First-principles data

| crystal | space group | system | functional | result | lab value |
|---|---|---|---|---|---|
| MgGeAs2 (magnesium germanium diarsenide) | I-42d, No. 122 | carriers: electrons | HSE06 with spin-orbit coupling where it matters, over all directions | electron effective mass m* 0.12 m0 | - |
| Ni3P (trinickel phosphide) | I-4, No. 82 | - | optB88-vdW | E_f -0.40 eV per atom | formation enthalpy -220.1 kJ/mol (tetragonal, 298 K) |
| InTa3O9 | P2_1/m, No. 11 | - | r2SCAN meta-GGA | electric field gradient V_zz at In -9.94 ×10²¹ V/m²; quadrupole asymmetry parameter for indium 0.49; absolute value of eQV_zz/h at the indium nucleus 185 MHz; highest-frequency In NQR line 30.3 MHz | - |
| Sc3AgO | Pm-3m, No. 221 | - | r2SCAN meta-GGA | avg. Bader vol. (Sc) 12.2 Å3; avg. Bader vol. (Ag) 36.0 Å3; avg. Bader vol. (O) 11.9 Å3 | - |